Computed values

CaPtFeSi₂ (space group I4̄m2) | DFT (r2SCAN) | lowest ω_opt(Γ) (< 0 if imaginary): 167.8 1/cm
Ti₂YS (space group R3m), constrained to the Ti₂InS lattice | SevenNet-l3i5 (machine-learned potential) | lowest ω_opt(Γ) (< 0 if imaginary): 65.69 1/cm
CsGaTe₂ (space group C2/c), constrained to the CsGaSe₂ lattice | DFT-PBEsol | lowest ω_opt(Γ) (< 0 if imaginary): 42.51 1/cm
YNiB₂ (space group Amm2) | CHGNet 0.3.0 (machine-learned potential) | lowest ω_opt(Γ) (< 0 if imaginary): 101.2 1/cm
LuSi₂TaO₈ (space group I4̄m2) | DFT (r2SCAN) | lowest ω_opt(Γ) (< 0 if imaginary): 129.8 1/cm | κl,avg (300 K): 15.96 W/(m·K) | κL perpendicular to c at 300 K: 15.45 W/(m·K) | lattice thermal conductivity in the c direction at 300 K: 16.97 W/(m·K) | isotopically pure lattice thermal conductivity κ_pure at 300 K, averaged over x, y and z: 15.98 W/(m·K)
Si3GeSn2 (space group I-4m2) | DFT (r2SCAN) | lowest ω_opt(Γ) (< 0 if imaginary): 69.18 1/cm
InAl₅P₆ (space group R3) | DFT-PBEsol | lowest ω_opt(Γ) (< 0 if imaginary): 80.43 1/cm | orientationally averaged electronic relative permittivity εr,∞: 8.753 | isotropically averaged refractive index n(λ → ∞): 2.959 | birefringence Δn (ne − no): 0.062
CsK₂AsO₄ (space group I4̄2m) | MACE-MPA-0 (machine-learned potential) | lowest ω_opt(Γ) (< 0 if imaginary): 41.22 1/cm